Simulation summary

At the DFT (r2SCAN) level, Sr2Au4Ga3Sb [P-4m2] shows a Vzz(Sr) of 1.65 ×10²¹ V/m², a quadrupole asymmetry parameter for strontium of 0.82, a magnitude of e²qQ/h at the Sr site of 12.2 MHz, a Sr NQR frequency ν_NQR (highest line) of 1.91 MHz, a Vzz(Sb) of -10.3 ×10²¹ V/m² and a quadrupole asymmetry parameter for antimony of 0.00.
According to r2SCAN+rVV10, Cs2Dy2S6U [C2/m, #12] has a Vzz(Cs) of -13.3 ×10²¹ V/m², a quadrupole asymmetry parameter for cesium of 0.04, a magnitude of e²qQ/h at the Cs site of 1.11 MHz and a Cs NQR frequency ν_NQR (highest line) of 0.237 MHz.